Simulation summary

Formula; Space group; System; Functional; Cell volume per atom [A^3/atom]
La5Ga2; Ibam; -; r2SCAN; 30.4
In₂BiSb; P4mm; -; LDA; 27.8
BiAuO₂; Cmcm; -; r²SCANh; 17.9
Sr2Rh2As2N; C2/m; -; r2SCAN; 19.9
Ga₇P₆Sb; Cm; -; PBEsol; 21.1
Au₅AgSb; P4/mmm; -; SCAN+rVV10; 19.0
Mn₃Ag₁₁; C2/m; -; SevenNet-l3i5 (machine-learned potential); 17.5
KCuCl₂F; I4/mcm; -; r²SCAN+U; 20.3
CaCu₂Zn; P6₃/mmc; -; r2SCAN; 18.7
YAuO₂; P6₃/mmc; +3% [11-20] uniaxial strain; PET-OMAD-S+D3(BJ) (machine-learned potential); 16.0
PbCePuO₂; I4mm; -; r2SCAN; 21.5
ordered Rb₀.₅Li₀.₅I; Cmcm; -; r²SCAN+D3(BJ); 38.8